Simulation summary

| formula | space group | case | functional | remark | result |
|---|---|---|---|---|---|
| Y6P2TeS3 | No. 12 | - | hybrid DFT (HSE06) | - | calculated band gap with spin-orbit coupling 0.00 eV |
| Pt7HfSi2 | No. 139 | - | DFT (r2SCAN) | - | calculated band gap with spin-orbit coupling 0.00 eV |
| Sr0.25Ba0.75Bi2Ta2O9 | I4/mmm | random alloy | hybrid DFT (HSE06) | The cell didn't keep the structure that is given, since the atoms of one kind of site moved 0.51 Å together, so its values are those of a distorted form | calculated band gap with spin-orbit coupling 3.33 eV; calculated least direct gap 3.87 eV |
| Nb5Pt | Cmmm | - | DFT (r2SCAN) | - | calculated band gap with spin-orbit coupling 0.00 eV |
| Au2La2Ca3 | No. 12 | - | DFT (r2SCAN) | - | calculated band gap with spin-orbit coupling 0.00 eV |
| Hg2AgPd3 | No. 65 | - | DFT (r2SCAN) | - | calculated band gap with spin-orbit coupling 0.00 eV |
| Cu2PtSc5 | No. 140 | - | DFT (r2SCAN) | - | calculated band gap with spin-orbit coupling 0.00 eV |
| Fe4Ta3Ti | No. 123 | - | DFT (r2SCAN) | - | calculated band gap with spin-orbit coupling 0.00 eV |
| IrNi8Fe2 | No. 12 | - | DFT (r2SCAN) | - | calculated band gap with spin-orbit coupling 0.00 eV |
| ScTe2 | No. 63 | - | hybrid DFT (HSE06) | - | calculated band gap with spin-orbit coupling 0.00 eV |
| Bi2AuPdBa2 | No. 187 | - | r2SCAN+rVV10 | - | calculated band gap with spin-orbit coupling 0.00 eV |
| InSrP | No. 62 | - | hybrid DFT (HSE06) | - | calculated band gap with spin-orbit coupling 0.00 eV |
| La6Si2Te3S | No. 12 | - | hybrid DFT (HSE06) | - | calculated band gap with spin-orbit coupling 0.00 eV |
| Mn3WZr2 | No. 166 | - | DFT (r2SCAN) | - | calculated band gap with spin-orbit coupling 0.00 eV |
| Ti5Sn3As | P63/mcm | - | DFT (r2SCAN) | - | calculated band gap with spin-orbit coupling 0.00 eV |
| BaPt2O4 | I41/a | - | hybrid DFT (HSE06) | - | calculated band gap with spin-orbit coupling 0.00 eV |
| Ga2ZnHf6 | No. 189 | - | DFT (r2SCAN) | - | calculated band gap with spin-orbit coupling 0.00 eV |
| Ta2RhC | R-3m | - | DFT (r2SCAN) | - | calculated band gap with spin-orbit coupling 0.00 eV |
| CaAlTaO5 | P21/c | - | hybrid DFT (HSE06) | - | calculated band gap with spin-orbit coupling 5.54 eV |
| GaTe1−xSx (x = 0.636) | No. 194 | random-alloy phase | hybrid DFT (HSE06) | - | calculated band gap with spin-orbit coupling 1.96 eV; calculated least direct gap 2.04 eV; calculated gap bowing -0.84 eV |
| Y6As2TeSe3 | No. 12 | - | hybrid DFT (HSE06) | - | calculated band gap with spin-orbit coupling 0.00 eV |
| SbTe | No. 44 | - | r2SCAN+rVV10 | - | calculated band gap with spin-orbit coupling 0.00 eV |
| LuxBi1−xVO4 (x = 0.75) | No. 141 | random-alloy phase | hybrid DFT (HSE06) | - | calculated band gap with spin-orbit coupling 4.03 eV |
| HfYBa2O6 | No. 225 | - | DFT (r2SCAN) | - | calculated band gap with spin-orbit coupling 0.00 eV |